First-principles data

When C24H18N6 in No. 2 is calculated with r2SCAN+rVV10, the E_hull is 233 meV per atom, the cohesive energy per atom is 5.28 eV atom⁻¹ and the mass per unit volume is 1.41 g cm⁻³.
When TaLu3O7 in No. 62 is calculated with DFT (r2SCAN), the E_hull is 31 meV per atom, the cohesive energy per atom is 7.36 eV atom⁻¹, the mass per unit volume is 9.72 g cm⁻³ and the ΔHf (incl. SOC) is -3.641 eV atom⁻¹.
When CsLi2Sb in Pmmn is calculated with r2SCAN+rVV10, the E_hull is 0.0 meV per atom, the cohesive energy per atom is 2.41 eV atom⁻¹, the mass per unit volume is 3.56 g cm⁻³ and the ΔHf (incl. SOC) is -0.704 eV atom⁻¹.
We ran r2SCAN+U on CrGaCu2O4 in No. 164 and found that its E_hull is 0.0 meV per atom and its mass per unit volume is 5.96 g cm⁻³.
We ran r2SCAN+rVV10 on NaHgOsO4 in Cmcm and found that its E_hull is 152 meV per atom, its cohesive energy per atom is 4.16 eV atom⁻¹, its mass per unit volume is 5.97 g cm⁻³ and its ΔHf (incl. SOC) is -1.021 eV atom⁻¹.
We ran r2SCAN+rVV10 on PbSiTe3 in No. 12 and found that its E_hull is 56 meV per atom, its cohesive energy per atom is 3.28 eV atom⁻¹, its mass per unit volume is 5.99 g cm⁻³ and its ΔHf (incl. SOC) is -0.152 eV atom⁻¹.
When NiRa2F6 in No. 139 is calculated with r2SCAN+U, the E_hull is 0.0 meV per atom, the mass per unit volume is 7.29 g cm⁻³ and the ΔHf (incl. SOC) is -3.522 eV atom⁻¹.
When BaLaCuS3 in Pnma is calculated with DFT (r2SCAN), the E_hull is 0.0 meV per atom, the cohesive energy per atom is 5.12 eV atom⁻¹ and the mass per unit volume is 5.07 g cm⁻³.
When BiBaRbBr6 in No. 163 is calculated with r2SCAN+rVV10, the E_hull is 68 meV per atom, the cohesive energy per atom is 3.23 eV atom⁻¹, the mass per unit volume is 4.09 g cm⁻³ and the ΔHf (incl. SOC) is -1.571 eV atom⁻¹.
When La2CdO2Se2 in P42/nmc is calculated with DFT (r2SCAN), the E_hull is 0.0 meV per atom, the cohesive energy per atom is 5.47 eV atom⁻¹ and the mass per unit volume is 6.18 g cm⁻³. In experiments on it, the density is 6.256 g/cm³ (tetragonal, calculated from X-ray cell).
We ran r2SCAN+rVV10 on C18H9F4N3O4 in No. 2 and found that its E_hull is 429 meV per atom, its cohesive energy per atom is 5.24 eV atom⁻¹ and its mass per unit volume is 1.69 g cm⁻³.
We ran r2SCAN+rVV10 on VCuFr2S4 in No. 70 and found that its E_hull is 0.0 meV per atom, its mass per unit volume is 4.85 g cm⁻³ and its ΔHf (incl. SOC) is -1.211 eV atom⁻¹.
We ran r2SCAN+rVV10 on TlCl2 in I41/a and found that its E_hull is 12 meV per atom, its cohesive energy per atom is 2.70 eV atom⁻¹, its mass per unit volume is 4.99 g cm⁻³ and its ΔHf (incl. SOC) is -1.000 eV atom⁻¹. Experiment gives it a density of 4.64 g/cm³ (scheelite type).
When InBaKAs2 in No. 12 is calculated with r2SCAN+rVV10, the E_hull is 52 meV per atom, the cohesive energy per atom is 3.22 eV atom⁻¹ and the mass per unit volume is 4.37 g cm⁻³.
We ran r2SCAN+U on KV4(P4O13)(PO4)(P2O7) in P-1 and found that its E_hull is 0.0 meV per atom and its mass per unit volume is 3.17 g cm⁻³.
We ran r2SCAN+rVV10 on BaTlNaCl6 in No. 149 and found that its E_hull is 43 meV per atom, its cohesive energy per atom is 3.37 eV atom⁻¹, its mass per unit volume is 3.56 g cm⁻³ and its ΔHf (incl. SOC) is -1.852 eV atom⁻¹.